Computed values

Compound; Symmetry; Theory; Remark; Result
PbF2; Fm-3m; LDA; -; "cell volume V (12 atoms) 196.3 Å³; volume per atom 16.36 Å³"
SbS; P-3m1; PET-OMat-S+D3(BJ) (machine-learned potential); -; cell volume V (Z = 6) 299.7 Å³
Nb4RuAlC2; P-6m2; HSE12s; -; cell volume V (8 atoms) 111.4 Å³
HfZn3Ga3; R-3m; PBEsol; -; "cell volume V (hexagonal axes) 365.9 Å³; number of atoms in the cell 21"
Li2AlBSe4; #82; r2SCAN+D4; -; "cell volume V 324.8 Å³; number of atoms in the cell 16; volume per atom 20.30 Å³"
CdZnSSe; #156; Stillinger-Weber (force field); -; "cell volume V 94.40 Å³; number of atoms in the cell 4"
BaFe2Se3; Pnma; PBEsol; not the ground state; "cell volume V 544.7 Å³; number of formula units Z 4"
HfZrN2; #187; LAK; -; "cell volume V 48.38 Å³; number of formula units Z 1"
Ga4Al6P2Sb3As5; #5; HSE06; -; "cell volume V 962.7 Å³; number of formula units Z 2; volume per atom 24.07 Å³"
BaCu2O2; #141; r2SCAN; -; cell volume V (20 atoms) 329.8 Å³
BaSrZnTeO6; #216; LDA+U; -; cell volume V (Z = 4) 501.9 Å³
Be4Te3O; #38; r2SCAN; -; "cell volume V (Z = 2) 305.8 Å³; volume per atom 19.11 Å³"